Calculated properties

formula & space group & system & theory & remark & result \\
\hline
Fe$_2$B$_3$ & Cmcm & temperature: 300 & Boltzmann equation in r2SCAN & without scattering by electrons or spins; metallic, and in good metals electrons carry most of the heat; the lattice part leaves out scattering by electrons, so may be too high & mean lattice thermal conductivity at 300 K by the Boltzmann equation in r2SCAN 13.38 W/(m K); lattice thermal conductivity in its worst direction at 300 K by the Boltzmann equation in r2SCAN 9.22 W/(m K); ratio of the best direction's lattice thermal conductivity to the worst's at 300 K by the Boltzmann equation in r2SCAN 1.99 \\
wurtzite beryllium sulphide & - & temperature: 300, grain: 1000 & Boltzmann equation in r2SCAN & - & mean lattice thermal conductivity at 300 K by the Boltzmann equation in r2SCAN 119.36 W/(m K); lattice thermal conductivity in its worst direction at 300 K by the Boltzmann equation in r2SCAN 115.93 W/(m K); ratio of the best direction's lattice thermal conductivity to the worst's at 300 K by the Boltzmann equation in r2SCAN 1.04; mean width of the phonons, as a share of their frequency, at 300 K by the Boltzmann equation in r2SCAN 0.32 %; share of the lattice thermal conductivity that is tunnelling between modes at 300 K by the Boltzmann equation in r2SCAN 0.03 %; mean lattice thermal conductivity in grains of 1000 nm at 300 K by the Boltzmann equation in r2SCAN 89.85 W/(m K) \\
ZnSb$_2$ & P2$_1$/c & temperature: 300 & Boltzmann equation in r2SCAN+rVV10 & - & mean lattice thermal conductivity at 300 K by the Boltzmann equation in r2SCAN 6.63 W/(m K); lattice thermal conductivity in its worst direction at 300 K by the Boltzmann equation in r2SCAN 5.50 W/(m K); ratio of the best direction's lattice thermal conductivity to the worst's at 300 K by the Boltzmann equation in r2SCAN 1.59; mean width of the phonons, as a share of their frequency, at 300 K by the Boltzmann equation in r2SCAN 1.00 %; share of the lattice thermal conductivity that is tunnelling between modes at 300 K by the Boltzmann equation in r2SCAN 2.00 % \\
In$_2$Te$_2$S & Cc & temperature: 300 & Boltzmann equation in r2SCAN+rVV10 & - & mean lattice thermal conductivity at 300 K by the Boltzmann equation in r2SCAN 2.21 W/(m K); lattice thermal conductivity in its worst direction at 300 K by the Boltzmann equation in r2SCAN 1.60 W/(m K); ratio of the best direction's lattice thermal conductivity to the worst's at 300 K by the Boltzmann equation in r2SCAN 1.82; mean width of the phonons, as a share of their frequency, at 300 K by the Boltzmann equation in r2SCAN 1.80 %; share of the lattice thermal conductivity that is tunnelling between modes at 300 K by the Boltzmann equation in r2SCAN 2.35 % \\
CaPt3O6 & Cmmm & temperature: 300 & Boltzmann equation in r2SCAN & - & mean lattice thermal conductivity at 300 K by the Boltzmann equation in r2SCAN 42.65 W/(m K); lattice thermal conductivity in its worst direction at 300 K by the Boltzmann equation in r2SCAN 35.38 W/(m K); ratio of the best direction's lattice thermal conductivity to the worst's at 300 K by the Boltzmann equation in r2SCAN 1.42; mean width of the phonons, as a share of their frequency, at 300 K by the Boltzmann equation in r2SCAN 0.58 %; share of the lattice thermal conductivity that is tunnelling between modes at 300 K by the Boltzmann equation in r2SCAN 0.38 % \\
antiperovskite BiSr$_3$N & - & temperature: 300 & Boltzmann equation in r2SCAN & - & mean lattice thermal conductivity at 300 K by the Boltzmann equation in r2SCAN 2.91 W/(m K); lattice thermal conductivity in its worst direction at 300 K by the Boltzmann equation in r2SCAN 2.91 W/(m K); ratio of the best direction's lattice thermal conductivity to the worst's at 300 K by the Boltzmann equation in r2SCAN 1.00; mean width of the phonons, as a share of their frequency, at 300 K by the Boltzmann equation in r2SCAN 3.30 %; share of the lattice thermal conductivity that is tunnelling between modes at 300 K by the Boltzmann equation in r2SCAN 8.00 % \\
AlCoO$_3$ & R$\bar{3}$ & temperature: 300, grain: 20 & Boltzmann equation in r2SCAN & - & mean lattice thermal conductivity at 300 K by the Boltzmann equation in r2SCAN 43.21 W/(m K); lattice thermal conductivity in its worst direction at 300 K by the Boltzmann equation in r2SCAN 41.82 W/(m K); ratio of the best direction's lattice thermal conductivity to the worst's at 300 K by the Boltzmann equation in r2SCAN 1.05; mean width of the phonons, as a share of their frequency, at 300 K by the Boltzmann equation in r2SCAN 0.47 %; share of the lattice thermal conductivity that is tunnelling between modes at 300 K by the Boltzmann equation in r2SCAN 0.56 %; mean lattice thermal conductivity in r2SCAN at 300 K in grains of 20 nm 11.7 W/(m K) \\
VCu$_2$LiS$_4$ & P$\bar{4}$2m & temperature: 300 & Boltzmann equation in r2SCAN & - & mean lattice thermal conductivity at 300 K by the Boltzmann equation in r2SCAN 8.01 W/(m K); lattice thermal conductivity in r2SCAN at 300 K in the worst direction 3.87 W/(m K); ratio of the lattice thermal conductivity in r2SCAN at 300 K in the best direction to that in the worst 2.6; mean width of the phonons, as a share of their frequency, in r2SCAN at 300 K 2.0 %; share of the lattice thermal conductivity that is tunnelling between modes at 300 K by the Boltzmann equation in r2SCAN 1.19 % \\
Ga$_2$BeO$_4$ & I$\bar{4}$2d & temperature: 300 & Boltzmann equation in r2SCAN & - & mean lattice thermal conductivity at 300 K by the Boltzmann equation in r2SCAN 24.54 W/(m K); lattice thermal conductivity in r2SCAN at 300 K in the worst direction 24.0 W/(m K); ratio of the best direction's lattice thermal conductivity to the worst's at 300 K by the Boltzmann equation in r2SCAN 1.07; mean width of the phonons, as a share of their frequency, at 300 K by the Boltzmann equation in r2SCAN 0.63 %; share of the lattice thermal conductivity that is tunnelling between modes at 300 K by the Boltzmann equation in r2SCAN 1.48 % \\